BiCrI6 (C2) was studied in HSE, where its computed energy band gap equals 1.75 eV.